When kamchatkite KCu3O9S2Cl [Pnma, #62] is calculated with r2SCAN+U, the K 3p PDOS per atom integrated over occupied states is 6.0, the occupied K 3p band centre relative to the VBM is -11.51 eV, the Cu 3d PDOS per atom integrated over occupied states is 9.2, the occupied Cu 3d band centre relative to the VBM is -3.16 eV, the S 3p PDOS per atom integrated over occupied states is 1.2 and the occupied S 3p band centre relative to the VBM is -6.63 eV.

When trigonal CrNa3Cl6 [P-31c, #163] is calculated with r2SCAN+U, the Cr 3d PDOS per atom integrated over occupied states is 4.4, the occupied Cr 3d band centre relative to the VBM is -1.71 eV, the Cl 3p PDOS per atom integrated over occupied states is 5.6 and the occupied Cl 3p band centre relative to the VBM is -1.33 eV.